Simulation summary

Mg2LaTaO6 (R-3), Ba_{La}, 1 in 4
functional: PBEsol
net spin moment of the cell: 0.998 μB
largest spin moment on one atom: 0.078 μB

rock salt yttrium monoselenide, -1% biaxial strain in the (001) plane
functional: PBEsol
resistivity times mean free path, ρλ (in the basal plane): 10.43 10⁻¹⁶ Ω m²
resistivity times mean free path, ρλ (along c): 10.60 10⁻¹⁶ Ω m²
energy relative to the unstrained cell: 3.635 meV/atom
mean in-plane stress, positive in tension: -2.597 GPa

SnBrF3 (P4/mmm)
functional: rev-vdW-DF2
formation energy: -1.97 eV per atom

Na3YCl6 (R-3), (11-20) surface, 3.5 Å film
functional: r2SCAN
calculated band gap: 5.36 eV

MoSiC2 (P-4m2)
functional: optB88-vdW
remark: doubtful: it includes the strain energy of another functional's geometry
formation energy: 0.21 eV per atom

KTi2Sb2H (P4/mmm)
functional: r2SCAN+rVV10
net magnetic moment: 0.00 μB per atom

RbK3H4 (Pm-3m)
functional: PBEsol
hole mass (harmonic mean over directions): 0.952 m_e
shear modulus (Hill average): 10.50 GPa
Young's modulus (Hill average): 25.25 GPa
highest zone-centre vibration of the computed cell: 657.0 cm⁻¹
energy of mixing from KH and RbH in the Fm-3m structure: 6.545 meV/atom
Poisson's ratio (Hill average): 0.203

TiO2 (titania) (P-3m1)
functional: r2SCAN+rVV10
net magnetic moment: 0.00 μB per atom

SrPd2Hg (R-3m)
functional: r2SCAN
density: 9.80 g/cm³
cohesive energy: 3.21 eV/atom
states at Fermi level: 0.35 per eV per atom

20-µm-thick 3C-AlGaN2 drift layer with a doping concentration of 1.4 × 10¹⁶ cm⁻³
functional: PBEsol
energy above the binaries: 16.0 meV per atom

PtCu4Al2 (C2/m)
functional: r2SCAN, for the best-conducting or the mean polarisation
energy of the lowest plasmon for the best-conducting or the mean polarisation: 18.40 eV

Ge2BiSbTe5 (R3m)
functional: rev-vdW-DF2
lattice constant a: 4.262 Å
lattice constant c: 53.66 Å
density: 6.574 g/cm³
mean distance to the nearest neighbour: 2.975 Å